First-principles data

platinum indium antimonide (Pt₁₂In₃Sb) (P4/mmm, no. 123); DFT-r2SCAN; number of 5d electrons per platinum atom in filled states 9.0; occupied Pt 5d band centre relative to E_F -3.22 eV; number of 5s electrons per indium atom in filled states 1.2; occupied In 5s band centre relative to E_F -6.32 eV; number of 5p electrons per indium atom in filled states 2.0; occupied In 5p band centre relative to E_F -4.76 eV
SrNiZn₂Ga intermetallic (P4/mmm, no. 123); DFT-r2SCAN; number of 4p electrons per gallium atom in filled states 3.0; occupied Ga 4p band centre relative to E_F -2.57 eV
Ag9Au2Zn (P4/mmm); DFT-r2SCAN; number of 4d electrons per silver atom in filled states 9.9; occupied Ag 4d band centre relative to E_F -4.83 eV; number of 5d electrons per gold atom in filled states 9.8; occupied Au 5d band centre relative to E_F -4.33 eV; number of 3d electrons per zinc atom in filled states 10; occupied Zn 3d band centre relative to E_F -7.69 eV
MgTiZn₂ intermetallic (Fm3̄m, no. 225); DFT-r2SCAN; number of 3d electrons per titanium atom in filled states 3.4; occupied Ti 3d band centre relative to E_F -1.74 eV; number of 3d electrons per zinc atom in filled states 10; occupied Zn 3d band centre relative to E_F -7.77 eV
WNa₂O₂F₄ (Pbcn, no. 60); DFT-r2SCAN; number of 5d electrons per tungsten atom in filled states 3.0; barycentre of the filled part of the W 5d band referenced to the valence band edge E_v -3.84 eV; number of 2p electrons per oxygen atom in filled states 4.7; barycentre of the filled part of the O 2p band referenced to the valence band edge E_v -1.55 eV; number of 2p electrons per fluorine atom in filled states 5.6; barycentre of the filled part of the F 2p band referenced to the valence band edge E_v -2.91 eV
C₁₂H₁₆S₂ (Pc, no. 7); r2SCAN+rVV10; number of 2p electrons per carbon atom in filled states 3.2; barycentre of the filled part of the C 2p band referenced to the valence band edge E_v -5.35 eV; number of 1s electrons per hydrogen atom in filled states 0.7; barycentre of the filled part of the H 1s band referenced to the valence band edge E_v -5.48 eV; number of 3p electrons per sulfur atom in filled states 4.1; barycentre of the filled part of the S 3p band referenced to the valence band edge E_v -3.65 eV
La₆CuAg₅ intermetallic (Cmmm, no. 65); DFT-r2SCAN; number of 4d electrons per silver atom in filled states 9.7; occupied Ag 4d band centre relative to E_F -5.09 eV
NaBC4O8 (Cmcm); DFT-r2SCAN; number of 2p electrons per boron atom in filled states 1.1; barycentre of the filled part of the B 2p band referenced to the valence band edge E_v -7.30 eV; number of 2p electrons per carbon atom in filled states 1.9; barycentre of the filled part of the C 2p band referenced to the valence band edge E_v -6.49 eV; number of 2p electrons per oxygen atom in filled states 4.6; barycentre of the filled part of the O 2p band referenced to the valence band edge E_v -3.63 eV
magnesium cobalt phosphide (Mg₂Co₃P) (P6₃/mmc, no. 194); DFT-r2SCAN; number of 3d electrons per cobalt atom in filled states 7.9; occupied Co 3d band centre relative to E_F -2.56 eV; number of 3p electrons per phosphorus atom in filled states 4.2; occupied P 3p band centre relative to E_F -5.03 eV
CaB₂C₂ (P4/mbm, no. 127); DFT-r2SCAN; number of 2p electrons per boron atom in filled states 2.3; number of 2p electrons per carbon atom in filled states 3.6; occupied C 2p band centre relative to E_F -3.83 eV
barium hafnium vanadium oxide (Ba₂HfVO₆) (I4/mmm, no. 139); r2SCAN+U; number of 5p electrons per barium atom in filled states 5.9; barycentre of the filled part of the Ba 5p band referenced to the valence band edge E_v -11.35 eV; number of 5d electrons per hafnium atom in filled states 1.8; barycentre of the filled part of the Hf 5d band referenced to the valence band edge E_v -3.99 eV; number of 3d electrons per vanadium atom in filled states 2.9; barycentre of the filled part of the V 3d band referenced to the valence band edge E_v -3.41 eV
Ti₆AgIn₅ intermetallic (Cmmm, no. 65); DFT-r2SCAN; number of 3d electrons per titanium atom in filled states 2.9; occupied Ti 3d band centre relative to E_F -1.69 eV; number of 4d electrons per silver atom in filled states 9.7; occupied Ag 4d band centre relative to E_F -5.34 eV; number of 5s electrons per indium atom in filled states 1.1; occupied In 5s band centre relative to E_F -6.43 eV
CuHPO4 (R-3); r2SCAN+U; number of 3d electrons per copper atom in filled states 9.2; barycentre of the filled part of the Cu 3d band referenced to the valence band edge E_v -3.03 eV; number of 1s electrons per hydrogen atom in filled states 0.4; barycentre of the filled part of the H 1s band referenced to the valence band edge E_v -7.48 eV; number of 3p electrons per phosphorus atom in filled states 1.1; barycentre of the filled part of the P 3p band referenced to the valence band edge E_v -5.41 eV
lanthanum aluminum silicide (La₂AlSi) (Pmc2₁, no. 26); DFT-r2SCAN; number of 3p electrons per silicon atom in filled states 3.0; occupied Si 3p band centre relative to E_F -2.11 eV
MnFrHP₃O₁₀ (C2, no. 5); r2SCAN+U; number of 2p electrons per oxygen atom in filled states 5.0; barycentre of the filled part of the O 2p band referenced to the valence band edge E_v -3.59 eV
Mg3Ag2Zn3 (Pmmm); DFT-r2SCAN; number of 4d electrons per silver atom in filled states 9.9; occupied Ag 4d band centre relative to E_F -5.64 eV; number of 3d electrons per zinc atom in filled states 10; occupied Zn 3d band centre relative to E_F -7.79 eV
C₁₈H₈BrClF₂O₃ (P1̄, no. 2); r2SCAN+rVV10; number of 4p electrons per bromine atom in filled states 5.0; barycentre of the filled part of the Br 4p band referenced to the valence band edge E_v -2.35 eV; number of 3p electrons per chlorine atom in filled states 5.0; barycentre of the filled part of the Cl 3p band referenced to the valence band edge E_v -3.25 eV; number of 2p electrons per fluorine atom in filled states 5.1; barycentre of the filled part of the F 2p band referenced to the valence band edge E_v -6.18 eV
YScGaAl intermetallic (F4̄3m, no. 216); DFT-r2SCAN; number of 4p electrons per gallium atom in filled states 2.3; occupied Ga 4p band centre relative to E_F -2.58 eV; number of 3p electrons per aluminum atom in filled states 2.2; occupied Al 3p band centre relative to E_F -2.38 eV
lanthanum silver niobium oxide (LaAgNb₂O₇) (I4̄m2, no. 119); DFT-r2SCAN; number of 4d electrons per niobium atom in filled states 2.5; barycentre of the filled part of the Nb 4d band referenced to the valence band edge E_v -4.50 eV; number of 2p electrons per oxygen atom in filled states 4.8; barycentre of the filled part of the O 2p band referenced to the valence band edge E_v -3.05 eV
yttrium nickel germanide (Y₃NiGe₃) (C2/m, no. 12); DFT-r2SCAN; number of 4d electrons per yttrium atom in filled states 2.1; occupied Y 4d band centre relative to E_F -2.20 eV; number of 3d electrons per nickel atom in filled states 8.9; occupied Ni 3d band centre relative to E_F -1.89 eV; number of 4s electrons per germanium atom in filled states 1.4; occupied Ge 4s band centre relative to E_F -8.74 eV
calcium zinc silicide (Ca₃Zn₄Si₄) (Immm, no. 71); DFT-r2SCAN; number of 3d electrons per zinc atom in filled states 10; occupied Zn 3d band centre relative to E_F -8.09 eV; number of 3p electrons per silicon atom in filled states 4.0; occupied Si 3p band centre relative to E_F -2.99 eV
Y4CoSb (P21/m); DFT-r2SCAN; number of 5p electrons per antimony atom in filled states 3.9; occupied Sb 5p band centre relative to E_F -2.88 eV
RbTl2F8 (C2/m); DFT-r2SCAN; number of 4p electrons per rubidium atom in filled states 6.0; barycentre of the filled part of the Rb 4p band referenced to the valence band edge E_v -5.98 eV; number of 6s electrons per thallium atom in filled states 0.6; barycentre of the filled part of the Tl 6s band referenced to the valence band edge E_v -4.37 eV; number of 6p electrons per thallium atom in filled states 0.5; barycentre of the filled part of the Tl 6p band referenced to the valence band edge E_v -2.31 eV
ZrGa₃ intermetallic (I4/mmm, no. 139); DFT-r2SCAN; number of 4d electrons per zirconium atom in filled states 3.3; occupied Zr 4d band centre relative to E_F -2.08 eV; number of 4s electrons per gallium atom in filled states 1.1; occupied Ga 4s band centre relative to E_F -6.14 eV; number of 4p electrons per gallium atom in filled states 2.0; occupied Ga 4p band centre relative to E_F -3.41 eV
Nb₂K₄OS₁₀ (Pca2₁, no. 29); r2SCAN+rVV10; number of 3p electrons per potassium atom in filled states 6.0; barycentre of the filled part of the K 3p band referenced to the valence band edge E_v -13.26 eV; number of 4d electrons per niobium atom in filled states 3.6; barycentre of the filled part of the Nb 4d band referenced to the valence band edge E_v -3.36 eV; number of 2p electrons per oxygen atom in filled states 4.7; barycentre of the filled part of the O 2p band referenced to the valence band edge E_v -3.73 eV
silver gold antimonide (Ag₇Au₃Sb) (P3m1, no. 156); DFT-r2SCAN; number of 4d electrons per silver atom in filled states 9.9; occupied Ag 4d band centre relative to E_F -4.82 eV; number of 5d electrons per gold atom in filled states 9.8; occupied Au 5d band centre relative to E_F -4.34 eV; number of 5s electrons per antimony atom in filled states 1.8; occupied Sb 5s band centre relative to E_F -9.70 eV
Li4VI6F (Cm); r2SCAN+U+rVV10; number of 3d electrons per vanadium atom in filled states 3.5; barycentre of the filled part of the V 3d band referenced to the valence band edge E_v -1.62 eV; number of 5p electrons per iodine atom in filled states 5.5; barycentre of the filled part of the I 5p band referenced to the valence band edge E_v -1.56 eV; number of 2p electrons per fluorine atom in filled states 5.9; barycentre of the filled part of the F 2p band referenced to the valence band edge E_v -5.05 eV
SrAg₂Sn₂ intermetallic (I4/mmm, no. 139); DFT-r2SCAN; number of 4d electrons per silver atom in filled states 9.8; occupied Ag 4d band centre relative to E_F -5.05 eV; number of 5s electrons per tin atom in filled states 1.6; occupied Sn 5s band centre relative to E_F -7.09 eV; number of 5p electrons per tin atom in filled states 3.0; occupied Sn 5p band centre relative to E_F -2.78 eV
BaAcGa3O7 (Cmm2); DFT-r2SCAN; number of 5p electrons per barium atom in filled states 5.9; barycentre of the filled part of the Ba 5p band referenced to the valence band edge E_v -9.84 eV; number of 4s electrons per gallium atom in filled states 0.5; barycentre of the filled part of the Ga 4s band referenced to the valence band edge E_v -4.88 eV; number of 4p electrons per gallium atom in filled states 0.8; barycentre of the filled part of the Ga 4p band referenced to the valence band edge E_v -2.72 eV
nickel plutonium zirconium sulfide (NiPu₂ZrS₅) (Cmc2₁, no. 36); DFT-r2SCAN; number of 3p electrons per sulfur atom in filled states 4.5; occupied S 3p band centre relative to E_F -4.00 eV
C12H8Br2N2O2 (P21/c); r2SCAN+rVV10; number of 2p electrons per nitrogen atom in filled states 2.2; barycentre of the filled part of the N 2p band referenced to the valence band edge E_v -7.27 eV; number of 4p electrons per bromine atom in filled states 5.0; barycentre of the filled part of the Br 4p band referenced to the valence band edge E_v -2.94 eV
GaTaO4 (Pnc2); DFT-r2SCAN; number of 4s electrons per gallium atom in filled states 0.5; barycentre of the filled part of the Ga 4s band referenced to the valence band edge E_v -5.84 eV; number of 4p electrons per gallium atom in filled states 0.7; barycentre of the filled part of the Ga 4p band referenced to the valence band edge E_v -3.87 eV; number of 5d electrons per tantalum atom in filled states 2.3; barycentre of the filled part of the Ta 5d band referenced to the valence band edge E_v -3.94 eV